Calculated properties

r2SCAN + spin-orbit coupling predicts that ZrNiGe (Pnma) (remark: The undoped crystal's own electrons and holes change the coefficient by 10 μV/K or more up to 10²¹ per cm³ at 300 K, up to 10²¹ at 600 K and up to 10²¹ at 900 K, and the second set's often at heavier doping and lower temperature too. Those values, of which some even have their sign reversed, hang on the overlap, and on giving electrons and holes the same relaxation time. HSE06 gives these bands no gap) has a conductivity-to-relaxation-time ratio (undoped, c direction, 300 K) of 29 ×10¹⁸ per Ω m s, a conductivity-to-relaxation-time ratio (undoped, c direction, 600 K) of 35 ×10¹⁸ per Ω m s and a conductivity-to-relaxation-time ratio (undoped, c direction, 900 K) of 45 ×10¹⁸ per Ω m s.
r2SCAN + spin-orbit coupling predicts that ScSe2 (C2/m) (remark: The undoped crystal's own electrons and holes change the coefficient by 10 μV/K or more up to 10¹⁸ per cm³ at 900 K, and the second set's often at heavier doping and lower temperature too. Those values hang on the gap, and on giving electrons and holes the same relaxation time. r2SCAN usually makes a gap too narrow. HSE06 gives these bands a gap of 1.90 eV) has an intrinsic conductivity per unit relaxation time (σ/τ) along the best-conducting principal axis at T = 900 K of 0.0064 ×10¹⁸ per Ω m s, an intrinsic conductivity per relaxation time σ/τ at 900 K along the second most conductive axis of 0.0028 ×10¹⁸ per Ω m s and a σ/τ (no doping, third principal direction, T = 900 K) of 0.0024 ×10¹⁸ per Ω m s.
r2SCAN + spin-orbit coupling predicts that BiCuS (P1) (remark: The undoped crystal's own electrons and holes change the coefficient by 10 μV/K or more up to 10²¹ per cm³ at 300 K, up to 10²¹ at 600 K and up to 10²¹ at 900 K, and the second set's often at heavier doping and lower temperature too. Those values, of which some even have their sign reversed, hang on the overlap, and on giving electrons and holes the same relaxation time. r2SCAN can close a real gap. HSE06 gives these bands no gap) has an intrinsic conductivity per unit relaxation time (σ/τ) along the best-conducting principal axis at T = 300 K of 60 ×10¹⁸ per Ω m s, an intrinsic conductivity per unit relaxation time (σ/τ) along the best-conducting principal axis at T = 600 K of 65 ×10¹⁸ per Ω m s, an intrinsic conductivity per unit relaxation time (σ/τ) along the best-conducting principal axis at T = 900 K of 72 ×10¹⁸ per Ω m s, an intrinsic conductivity per relaxation time σ/τ at 300 K along the second most conductive axis of 29 ×10¹⁸ per Ω m s, an intrinsic conductivity per relaxation time σ/τ at 600 K along the second most conductive axis of 32 ×10¹⁸ per Ω m s and an intrinsic conductivity per relaxation time σ/τ at 900 K along the second most conductive axis of 38 ×10¹⁸ per Ω m s.
HSE06 + spin-orbit coupling gives 1T-hafnium ditelluride (P-3m1) an intrinsic electrical conductivity divided by the relaxation time at 300 K of 40 ×10¹⁸ per Ω m s, an intrinsic electrical conductivity divided by the relaxation time at 600 K of 44 ×10¹⁸ per Ω m s and an intrinsic electrical conductivity divided by the relaxation time at 900 K of 49 ×10¹⁸ per Ω m s.
HSE06 + spin-orbit coupling gives rhodium silicide (P2_1/c) an intrinsic conductivity per unit relaxation time (σ/τ) along the best-conducting principal axis at T = 300 K of 33 ×10¹⁸ per Ω m s, an intrinsic conductivity per unit relaxation time (σ/τ) along the best-conducting principal axis at T = 600 K of 36 ×10¹⁸ per Ω m s, an intrinsic conductivity per unit relaxation time (σ/τ) along the best-conducting principal axis at T = 900 K of 42 ×10¹⁸ per Ω m s, an intrinsic conductivity per relaxation time σ/τ at 300 K along the second most conductive axis of 25 ×10¹⁸ per Ω m s, an intrinsic conductivity per relaxation time σ/τ at 600 K along the second most conductive axis of 25 ×10¹⁸ per Ω m s and an intrinsic conductivity per relaxation time σ/τ at 900 K along the second most conductive axis of 27 ×10¹⁸ per Ω m s.
HSE06 + spin-orbit coupling predicts that orthorhombic ruthenium diboride has an intrinsic electrical conductivity divided by the relaxation time at 300 K of 300 ×10¹⁸ per Ω m s, an intrinsic electrical conductivity divided by the relaxation time at 600 K of 300 ×10¹⁸ per Ω m s and an intrinsic electrical conductivity divided by the relaxation time at 900 K of 300 ×10¹⁸ per Ω m s.
r2SCAN + spin-orbit coupling gives BaMg2Sn2 (P4/nmm) (remark: The undoped crystal's own electrons and holes change the coefficient by 10 μV/K or more up to 10²¹ per cm³ at 300 K, up to 10²¹ at 600 K and up to 10²¹ at 900 K, and the second set's often at heavier doping and lower temperature too. Those values, of which some even have their sign reversed, hang on the overlap, and on giving electrons and holes the same relaxation time. r2SCAN can close a real gap. HSE06 gives these bands no gap) an intrinsic electrical conductivity divided by the relaxation time at 300 K of 180 ×10¹⁸ per Ω m s, an intrinsic electrical conductivity divided by the relaxation time at 600 K of 180 ×10¹⁸ per Ω m s and an intrinsic electrical conductivity divided by the relaxation time at 900 K of 180 ×10¹⁸ per Ω m s.
HSE06 + spin-orbit coupling predicts that LiZnSb (F-43m) has an intrinsic electrical conductivity divided by the relaxation time at 600 K of 7.6e-05 ×10¹⁸ per Ω m s and an intrinsic electrical conductivity divided by the relaxation time at 900 K of 0.0069 ×10¹⁸ per Ω m s.